First-principles data

## BaSrLaWO6 (P-1, triclinic)
r2SCAN+U results
average on-site force constant of Ba: 101 N/m
average on-site force constant of Sr: 83 N/m
average on-site force constant of La: 215 N/m
average on-site force constant of W: 487 N/m
average on-site force constant of O: 151 N/m

## AcGeSbO6 (P-31c, trigonal)
DFT-r2SCAN results
formation energy from the elements: -2.38 eV/atom

## PbUHfS6 (P-31c)
r2SCAN+rVV10 results
nearest-neighbour bond length d(Hf–S): 2.53 Å
nearest-neighbour bond length d(U–S): 2.55 Å
nearest-neighbour bond length d(Pb–S): 2.92 Å

## BaSn2O3 (C2/c, monoclinic), conduction electrons
HSE06 + spin-orbit coupling results
thermoelectric power (TEP) at 900 K with doping of 1e+18 per cubic centimetre: -673 μV K⁻¹
thermoelectric power (TEP) at 900 K with doping of 1e+19 per cubic centimetre: -474 μV K⁻¹
thermoelectric power (TEP) at 900 K with doping of 1e+20 per cubic centimetre: -276 μV K⁻¹
thermoelectric power (TEP) at 900 K with doping of 1e+21 per cubic centimetre: -84 μV K⁻¹

## CaZr4N5 (Immm)
DFT-r2SCAN results
formation energy from the elements: -1.85 eV/atom

## AuAl2 contact to Cd2SeTe(110)
r2SCAN with HSE06 band edges results
remark: this method failed a lab check: a barrier's change between two contacts on one III–V crystal; this method failed a lab check: a barrier's change between two nitrides or other such compounds on Si or Ge
barrier height Φ_Bn: 0.03 eV
barrier height Φ_Bp: 1.07 eV

## NaMnPaS4 (Imma, orthorhombic)
DFT-r2SCAN results
energy above the convex hull: 43 meV atom⁻¹
cohesive energy: 4.74 eV/atom
mass density: 4.31 g/cm3
formation energy with SOC: -1.529 eV/atom

## CrTiO4 (I41/a, tetragonal)
r2SCAN+U results
maximum magnetic moment on an individual atom: 1.82 μB
magnetic polarization J: 0.39 T
Fermi-level spin polarization magnitude: 100 %
energetic preference for ferromagnetism over the lowest-lying alternative ordering: 7 meV per magnetic atom

## Ru2SiO7 (C2/c, monoclinic)
r2SCAN+rVV10 results
calculated min. direct gap: 0.53 eV

## Sc3GaAlSb5 (Imm2)
DFT-PBEsol results
calculated VBM–CBM gap: 0.51 eV

## YBiO4 (I41/amd, tetragonal)
DFT-HSE06 results
calculated VBM–CBM gap: 2.49 eV

## RbCr5S8 (C2/m, monoclinic)
DFT-r2SCAN results
C11: 113 GPa
C12: 34.3 GPa
C13: 37.5 GPa
C22: 152 GPa
C23: 35.8 GPa
C33: 105 GPa

## CoCuAuNi2 (P4mm, tetragonal), (1,1) superlattice
DFT-PBEsol results
density of states N(E) averaged over approximately E_F ± 0.4 eV: 1.130 states/eV per atom
spin polarisation of the electronic states near the Fermi level: -48.54 %
maximum site-projected spin moment: 1.791 μB

## SbAsSe3 (P21/c)
r2SCAN+rVV10 results
K_0: 20 GPa

## Zr2Ti2C3 (C2/m, monoclinic)
DFT-r2SCAN results
one-dimensional r.m.s. amplitude of vibration of zirconium atoms at 298 K: 0.052 Å
one-dimensional r.m.s. amplitude of vibration of titanium atoms at 298 K: 0.054 Å
one-dimensional r.m.s. amplitude of vibration of carbon atoms at 298 K: 0.062 Å

## Sc2PtSi2 (P4/mbm, tetragonal)
DFT-r2SCAN results
absorptive part ε_2 of the interband dielectric function averaged from 800 to 2500 nm: 18

## Ca2VO3 (P-3m1, trigonal)
r2SCAN+U results
mean Ca Bader volume: 11.1 Å³
mean V Bader volume: 10.5 Å³
mean O Bader volume: 13.7 Å³

## SrSb2F12 (P-1, triclinic)
r2SCAN+rVV10 results
energy above the convex hull: 0.0 meV atom⁻¹
cohesive energy: 4.12 eV/atom
mass density: 4.73 g/cm3
formation energy with SOC: -2.906 eV/atom

## cubic perovskite strontium metasilicate, Eu_{Sr} defect, growth conditions giving the lowest defect formation energy
r2SCAN with HSE06 band edges results
formation energy ΔE_f with the Fermi level at the center of the bandgap: -0.71 eV

## Zr8ZnC4 (I4/m, tetragonal)
DFT-r2SCAN results
formation energy from the elements: -0.65 eV/atom

## Sr3Al2Sn2 (Immm, orthorhombic)
DFT-r2SCAN results
TCR at 300 K: 0.35 % per K
resistivity ρ at T = 77 K: 14 micro-ohm cm
8 nm wire resistivity at 300 K along the best of three axes: 73 micro-ohm cm
current-weighted electron mean free path at 300 K: 6.7 nm
Drude relaxation time at 300 K: 12 fs
electronic thermal conductivity from the Wiedemann–Franz law at 300 K: 9.3 W/mK

## RhSb contact to Ge(110)
r2SCAN with HSE06 band edges results
remark: this method failed its lab check
barrier height Φ_Bn: 0.68 eV
barrier height Φ_Bp: -0.03 eV

## MnCo (Pmma, orthorhombic), (001) in-plane biaxial strain of +1%
MEAM (force field) results
softest optical mode frequency at q = 0 (negative if unstable): 121.4 cm⁻¹

## Rb3Sc3NpS8 (R-3m, rhombohedral)
r2SCAN+rVV10 results
electric field gradient V_zz at Rb: -7.44 ×10²¹ V/m²
electric field gradient asymmetry η at the rubidium nucleus: 0.65
magnitude of C_Q(Rb): 24.0 MHz
position of the highest-frequency peak in the rubidium NQR spectrum: 12.8 MHz
electric field gradient V_zz at Sc: 0.46 ×10²¹ V/m²
electric field gradient asymmetry η at the scandium nucleus: 0.93